formula & symmetry & theory & result \\
\hline
TiZn & Pmma, #51 & r²SCAN & unit cell volume (4 atoms) 61.92 Å³ \\
LaY3Sc4O12 & Pm, #6 & r²SCAN & unit cell volume 250.6 Å³; number of atoms in the cell 20; volume per atom 12.53 Å³ \\
NaCl-type strontium oxide & - & PBE & unit cell volume (8 atoms) 140.2 Å³ \\
Cs2AgMnCl6 & I4/mmm & HSE06 & unit cell volume 585.2 Å³; number of formula units Z 2 \\
Cs2CrF5 & P4/mmm, #123 & r²SCAN+U & unit cell volume 172.6 Å³; number of atoms in the cell 8 \\
BaSrIrH5 & Imm2, #44 & r²SCAN & unit cell volume (16 atoms) 243.2 Å³ \\
CdN6 & C2, #5 & PBEsol & unit cell volume 409.1 Å³; number of atoms in the cell 28 \\
Ag3Ga2 & P-3m1, #164 & HSE06 & unit cell volume (5 atoms) 93.24 Å³ \\
In2GaAlAs4 & Pmm2, #25 & PET-OMAD-S (machine-learned potential) & unit cell volume (8 atoms) 203.3 Å³ \\
LiTi3O6 & Cm, #8 & r²SCAN & unit cell volume (20 atoms) 205.8 Å³ \\
vanadium(III) oxyfluoride & Pnma, #62 & MACE-MPA-0 (machine-learned potential) & unit cell volume (Z = 4) 123.2 Å³ \\
CaMg3Co2H12 & P-4m2 & r²SCAN & unit cell volume 137.3 Å³; number of formula units Z 1 \\